Computed values

PBE+D3(BJ) run on AlBN2 (space group #187) finished: unit-cell volume = 147.7 Å³, number of formula units Z = 3
PBEsol run on GeSiO3 (space group R-3) finished: unit-cell volume (hexagonal axes, 30 atoms) = 369.8 Å³
rev-vdW-DF2 run on Cd3Br4Cl2 (space group #2) finished: unit-cell volume = 250.7 Å³, number of atoms in the cell = 9, volume per atom = 27.86 Å³
PET-OMAD-S (machine-learned potential) run on B2 NiAl (space group Pm-3m) finished: unit-cell volume (2 atoms) = 23.47 Å³, volume per atom = 11.73 Å³
PET-MAD-S 1.6 (machine-learned potential) run on FeSi-type AuBe finished: unit-cell volume (8 atoms) = 103.8 Å³
PBEsol run on RbNdS2 (space group #166) finished: unit-cell volume (hexagonal axes, Z = 3) = 336.1 Å³, volume per atom = 28.01 Å³
r2SCAN+D3 run on PdTe2 (space group #164) finished: unit-cell volume = 72.93 Å³, number of atoms in the cell = 3
r2SCAN+D3(BJ) run on Sr2ZnO3 (space group #71) finished: unit-cell volume = 172.5 Å³, number of formula units Z = 2
PBEsol run on CeFe2In3 (space group #191) (remark: doubtful) finished: unit-cell volume = 119.7 Å³, number of atoms in the cell = 6
r2SCAN run on DyVO4 (space group #36) finished: unit-cell volume (Z = 4) = 274.6 Å³
r2SCAN run on fluorite-type PbO2 finished: unit-cell volume (Z = 4) = 151.4 Å³, volume per atom = 12.62 Å³
HISS run on TaRuRhGa (space group #216) finished: unit-cell volume (16 atoms) = 231.2 Å³
r2SCAN run on KLi2As (space group P63/mmc) finished: unit-cell volume (Z = 2) = 192.0 Å³
PBEsol run on FeSb2 (space group #140) finished: unit-cell volume (Z = 4) = 223.6 Å³
HSE06 run on chalcopyrite CuBS2 finished: unit-cell volume = 226.6 Å³, number of formula units Z = 4
HSE06 run on TiMo6 (space group #69) finished: unit-cell volume (Z = 4) = 433.0 Å³, volume per atom = 15.47 Å³
r2SCAN run on InAl7As7P (space group #8) finished: unit-cell volume (32 atoms) = 741.3 Å³, volume per atom = 23.17 Å³
PBE run on zinc-blende AlP (space group #216) finished: unit-cell volume (Z = 4) = 167.4 Å³
r2SCAN run on AuPbBi (space group #216) finished: unit-cell volume = 343.9 Å³, number of atoms in the cell = 12
MS-PBEl run on FeOsRhGe (space group #216) finished: unit-cell volume = 214.5 Å³, number of formula units Z = 4, volume per atom = 13.41 Å³
r2SCAN+rVV10 run on cotunnite-type PbBr2 (space group #62) finished: unit-cell volume = 362.4 Å³, number of formula units Z = 4
r2SCAN run on ThCN (space group #12) finished: unit-cell volume = 203.5 Å³, number of formula units Z = 4, volume per atom = 16.96 Å³
r2SCAN run on TbPdGe (space group #44) finished: unit-cell volume = 702.4 Å³, number of atoms in the cell = 36
revPBE run on chalcopyrite LiInS2 finished: unit-cell volume = 383.7 Å³, number of formula units Z = 4